DFT results

According to r²SCAN, Mg$_4$TiSnO$_8$ (space group P-1) has a cell volume V of 169.6 Å³, a number of atoms in the cell of 14 and a volume per atom of 12.11 Å³.

At the PET-MAD-S 1.6 (machine-learned potential) level, CdHg3MgSe5 (space group Imm2) shows a cell volume of 577.6 Å³, a number of atoms in the cell of 20 and a volume per atom of 28.88 Å³.

At the r²SCAN level, tetragonal palladium(II) fluoride shows a cell volume V of 84.24 Å³, a number of atoms in the cell of 6 and a volume per atom of 14.04 Å³.

According to PBEsol, WMo$_2$Pt (space group Ama2) has a volume of the conventional unit cell of 245.0 Å³ and a number of atoms in the cell of 16.

According to r²SCAN, InTi$_2$Se$_4$ (space group Fd-3m) has a unit cell volume of 1347 Å³, a number of formula units Z of 8 and a volume per atom of 24.05 Å³.

According to PET-OMat-S (machine-learned potential), Ge$_2$Si$_7$C (space group Imm2) has a unit cell volume of 375.8 Å³ and a number of atoms in the cell of 20.

At the r²SCAN level, K$_2$Na$_2$SSe (space group P4mm) shows a volume of the conventional unit cell (6 atoms) of 163.8 Å³ and a volume per atom of 27.30 Å³.

According to r²SCAN, rock-salt zirconium nitride (space group Fm-3m) has a unit-cell volume (8 atoms) of 96.45 Å³.